DFT results

formula & symmetry & theory & density of states within about 0.4 eV of the Fermi level [states/eV per atom] \\
\hline
orthorhombic Ti5Ni3Pd3Al & Imm2 & MS-PBEl & 1.038 \\
monoclinic Hf2Ta3VC4 & C2 & WC & 0.339 \\